Calculated properties

Task: estimate the DFT-PBEsol result for PdNiCo (space group Imm2).
Answer: net spin moment 0.94 Bohr magnetons per atom

Q: What does AM05 give for TcRbF<sub>6</sub> (space group Fm-3m)?
A: The Hill-averaged Poisson ratio is 0.382.

Task: estimate the SCAN+rVV10 result for SnPtCd (space group F-43m) (on the lattice of MgPtSn).
Answer: density of states within about 0.2 eV of the Fermi energy 0.359 states/eV per atom and mean carrier speed at the Fermi energy 11.57 10⁵ m/s

Q: What does r²SCAN+U give for CoCaP<sub>4</sub>O<sub>12</sub> (space group C2/c)?
A: The B<sub>0</sub> is 53 GPa.

Q: What does SevenNet-l3i5 (machine-learned potential) give for Mn<sub>5</sub>SSe<sub>3</sub>Te (space group R3m) (remark: not the ground state)?
A: The single-crystal elastic constant C44 is 6.85 GPa, the Hill-averaged Poisson ratio is 0.424, the longitudinal sound velocity v<sub>l</sub> (polycrystalline) is 3.878 km s⁻¹, the transverse sound velocity v<sub>t</sub> of the polycrystalline aggregate is 1.412 km s⁻¹ and the Debye temperature Θ<sub>D</sub> from the average sound velocity is 160.4 K.

Q: What does HSE06 with spin–orbit coupling give for electron carriers in B20 CoSi?
A: The thermopower at 600 K for a doping level of 1e+18 cm⁻³ is -19 uV/K, the thermopower at 600 K for a doping level of 1e+19 cm⁻³ is -21 uV/K, the thermopower at 600 K for a doping level of 1e+20 cm⁻³ is -39 uV/K and the thermopower at 600 K for a doping level of 1e+21 cm⁻³ is -66 uV/K.

Q: What does r²SCAN+U give for CoP<sub>4</sub>O<sub>11</sub> (space group P-1)?
A: The μ_0M_s is 0.18 T.

Task: estimate the r²SCAN with spin–orbit coupling result for VCuP<sub>2</sub>S<sub>6</sub> (space group P1).
Answer: spin contribution to the magnetization 0.12 T

Task: estimate the r²SCAN+U result for BaNiAtO6 (space group C2) (at 600 K).
Answer: median MFP of heat-carrying phonons 11 nm, median heat-carrier speed 2.3 km s⁻¹ and median lifetime of heat-carrying phonons 4.9 ps

Task: estimate the r²SCAN+rVV10 result for ZnCdGe<sub>2</sub>As<sub>4</sub> (space group I-42m).
Answer: shear modulus 34 GPa and Young's modulus E 87 GPa

Q: What does DFT (r2SCAN) give for CaAg (space group Pm-3m)?
A: The density of states within about 0.4 eV of the Fermi energy is 0.652 states/eV per atom.

Task: estimate the r²SCAN+rVV10 shifted to the HSE06 gap result for Sb<sub>3</sub>AsSe<sub>6</sub> (space group P2<sub>1</sub>/m).
Answer: refractive index n (λ → ∞) 4.13, high-frequency dielectric constant ε<sub>∞</sub> 17.0, RI at 589 nm 4.44, birefringence Δn at long wavelengths 0.729, optical birefringence at 589 nm 0.893 and direct optical absorption onset E<sub>onset</sub> at 1 μm⁻¹ 0.58 eV

Q: What does B3PW91 give for Mn<sub>2</sub>BaF<sub>6</sub> (space group P-31m) (spins parallel)?
A: The calculated electronic band gap is 4.87 eV.

Q: What does DFT (r2SCAN) give for Sn<sub>3</sub>Pd<sub>4</sub>Sr<sub>2</sub>Ge (space group P-4m2)?
A: The plasma energy is 4.87 eV, the v<sub>F</sub>,rms is 6.64 ×10⁵ m/s, the ρ<sub>0</sub> × λ is 14.1 ×10⁻¹⁶ Ω m², the lowest free-carrier plasma energy is 3.11 eV, the largest principal plasma frequency is 5.54 eV and the electrical resistivity times electron mean free path (ρ·λ) for transport along the best axis is 10.8 ×10⁻¹⁶ Ω m².

Q: What does DFT (r2SCAN) give for InCu (space group P6<sub>3</sub>/mmc) (-1.5% uniaxial strain along [1-100])?
A: The volume per atom is 18.5 Å^3/atom.

Q: What does DFT-PBEsol give for a neutral Pd vacancy in SnPdHf (space group P6<sub>3</sub>mc) (36-atom cell, from the pure elements)?
A: The formation energy E<sub>f</sub> is 1.96 eV.